Simulation summary

Cu2Au2Ge (No. 12) by r²SCAN (remark: elastically unstable) => C11 171 GPa, C12 111 GPa, C13 124 GPa, C22 166 GPa, C23 105 GPa, C33 183 GPa